Computed values

| Crystal | Space group | System | Theory | Result |
|---|---|---|---|---|
| Hf4Se7S | Cm | - | rVV10 | atomic volume 25.7 Å^3/atom |
| Mg2ZnP2 | P3m1 | - | r2SCAN | Zn–P nearest-neighbor distance 2.44 angstrom; Mg–P nearest-neighbor distance 2.48 angstrom |
| Hf2CSn MAX phase | P63/mmc, #194 | - | HSE12s | calculated bandgap energy 0.00 eV |
| RbBi2Br7 | P-1 | - | r2SCAN+rVV10 | bulk modulus 16 GPa |
| SnCd2GeAs4 | I-4, #82 | - | r2SCAN+rVV10 | bulk modulus under hydrostatic loading 60.5 GPa |
| LaCaSi | Pnma, #62 | - | r2SCAN | shear modulus μ 28.5 GPa; Young's modulus 71.4 GPa; Poisson coefficient 0.26; calculated density 3.98 g cm⁻³; bulk modulus under hydrostatic loading 48.6 GPa; universal anisotropy index (5G_V/G_R + K_V/K_R − 6) 0.26 |
| SnRu2Sc8 | Imm2, #44 | Ru-99 Mossbauer data | r2SCAN | isomeric shift of ruthenium referred to Ru metal 0.13 mm/s; Ru quadrupole interaction eQV_zz 0.54 mm/s; electric field gradient V_zz at Ru 6.97 ×10²¹ V/m²; EFG asymmetry (Ru) 0.82 |
| WNa3KO5 | C2/m, #12 | - | r2SCAN | hole effective mass along the a axis 3.2 m₀; effective mass of holes in the b direction 26 m₀ |
| IrBi2AgO8 | Cmmm, #65 | - | r2SCAN | atomic volume 13.3 Å^3/atom |
| Al2Ca4Si2O11 | C2, #5 | - | r2SCAN | Al 3p orbital occupancy per atom 0.7; occupied Al 3p band center relative to the valence band maximum -4.51 eV; Si 3p orbital occupancy per atom 0.9; occupied Si 3p band center relative to the valence band maximum -4.51 eV; O 2p orbital occupancy per atom 5.3; occupied O 2p band center relative to the valence band maximum -2.68 eV |
| AgRa2F6 | Cmce, #64 | - | r2SCAN | Ag–F nearest-neighbor distance 2.08 angstrom; Ra–F nearest-neighbor distance 2.69 angstrom |
| Ag3YTe3 | R-3, #148 | - | r2SCAN+rVV10 | heat of formation -0.64 eV per atom |